crystal	space group	theory	cell volume V [Å³]	number of formula units Z
Pt2 S2 Se1 Te1	Cm	PBE+D3(BJ)	472.6	4